Calculated properties

At the r2SCAN level, Nb3Mn7FeIn (P3m1) shows a ρλ product along the least favorable axis of 44.8 ×10⁻¹⁶ Ω m². At the r2SCAN level, the (001) face of Ca2Ir2Ge (C2/c) (top layer Ge, then Ca) shows a work function of 3.51 eV.